{"formula": "Bi2RuO6", "sg": "#12", "case": "(0 0 1) facet, terminated by Bi over O", "xc": "r2SCAN meta-GGA", "surface relaxation Δz of the outer Bi atoms (relative to the slab center, outward positive) [Å]": -0.21}